Calculated properties

C5H14N2O7Se2V (P21) was studied in r2SCAN+rVV10, where its effective mass of holes within the layers equals 1.8 m_e, its hole DOS mass mdh equals 2.6 m_e, its Nv at 300 K equals 1e+20 cm⁻³, its VB1–VB2 splitting in the spin channel of the VBM equals 0.19 eV and its absolute energy difference between the majority- and minority-spin VBMs equals 2.01 eV.
ThV2Si2C (P4/mmm, tetragonal) was studied in r2SCAN, where its shortest V–C bond length equals 2.04 Å, its Si–Si nearest-neighbor distance equals 2.41 Å and its shortest Th–C bond length equals 2.72 Å.
Within r2SCAN, BaZn2(BO3)2 (P-1) is found to have an E_above_hull of 38 meV atom⁻¹, a cohesion energy of 5.53 eV/atom and a calculated density of 4.34 g cm⁻³.
Within PET-OMat-S (machine-learned potential), wurtzite CdO (uniaxially strained by +2% along [11-20]) is found to have a lowest Γ-point phonon frequency excluding acoustic modes (imaginary reported as negative) of 64.26 1/cm.
C2H8Hg3NSb3Se8 (Aem2) was studied in r2SCAN+rVV10, where its average electron effective mass equals 0.93 m_e.
Within r2SCAN, CoRu (Pmma, orthorhombic) is found to have a maximum magnetic moment on an individual atom of 1.68 μB, a spontaneous magnetization of 0.00 T, an absolute spin polarisation at the Fermi level of 0.00 % and a lowest energy among non-FM spin configurations, referenced to FM of -28 meV per magnetic atom.
Within r2SCAN, Y3ZnN (Pm-3m) is found to have an interband part of Im ε(ω) at a photon energy of 3 eV of 12 and an interband part of Im ε(ω) at a photon energy of 5 eV of 6.7.
Within HSE06, TiCl3 (C2/c, monoclinic) is found to have a calculated minimum vertical gap between the valence and conduction bands of 2.66 eV.
C26H10N4Se4 (P-1, triclinic) was studied in SevenNet-0+D3(BJ) (machine-learned potential) (remark: without LO-TO splitting), where its highest-frequency Γ mode without LO–TO splitting equals 3309 1/cm.
Within r2SCAN, Ba2RhPd3In4 (P-4m2, tetragonal) is found to have a number of 5p electrons per barium atom in filled states of 5.9, an occupied Ba 5p band centre relative to EF of -13.60 eV, a number of 4d electrons per rhodium atom in filled states of 8.6, an occupied Rh 4d band centre relative to EF of -1.88 eV, a number of 4d electrons per palladium atom in filled states of 9.4 and an occupied Pd 4d band centre relative to EF of -3.01 eV.
SrInSe2 (P4/mmm, tetragonal) was studied in r2SCAN+rVV10, where its shear modulus μ equals 21.5 GPa, its Young modulus equals 56.4 GPa, its lateral contraction ratio ν equals 0.31, its calculated density equals 5.37 g cm⁻³, its modulus of hydrostatic compression equals 50.8 GPa and its elastic anisotropy (universal index) equals 1.0.
CsGeB3O7 (Pna21) was studied in revTPSS, where its calculated minimum vertical gap between the valence and conduction bands equals 4.85 eV. In experiments on it, the band gap is 5.76 eV.
Within HLE17, Pb2Te5 (C2/m) is found to have a calculated minimum direct band gap of 0.949 eV.
CsRuH2Cl8 (C2/m, monoclinic) was studied in r2SCAN+rVV10, where its E_above_hull equals 17 meV atom⁻¹, its cohesion energy equals 2.87 eV/atom and its calculated density equals 2.79 g cm⁻³.
VRu6Ir2 (Cmcm) was studied in r2SCAN, where its ΔHf equals -0.2 eV/atom.
The complex formed by a chlorine atom occupying an oxygen lattice site and a calcium atom occupying a zirconium lattice site (Cl(O)–Ca(Zr)) in monoclinic ZrO2 (P21/c, monoclinic) was studied in r2SCAN, where its metastable E(0/-) - E_VBM equals 0.34 eV.